Zr3SSe3Te2 in P3m1 by DFT (LDA) -> V/N 24.6 A^3/atom
N3S3F3 in R-3, (02-21) surface plane by r2SCAN+rVV10 -> specific surface energy 0.15 J m-2
ZnInAlSe4 in I-4 by r2SCAN and r2SCAN+rVV10 (remark: signs depend on the cell's orientation) -> Pockels coefficient r63 -3.72 pm/V, Pockels coefficient r41 -2.85 pm/V, Pockels coefficient r51 0.50 pm/V, Pockels coefficient r13 0.41 pm/V
Zr5C4N in R-3m by DFT-r2SCAN -> maximum phonon frequency 673 1/cm, centroid of the phonon DOS 367 1/cm, θD (from mean phonon frequency) 703 K, largest frequency gap in the phonon band structure 26 1/cm, zero-point energy 68.2 meV atom⁻¹, isochoric specific heat capacity (298 K) 0.365 kJ/(kg K)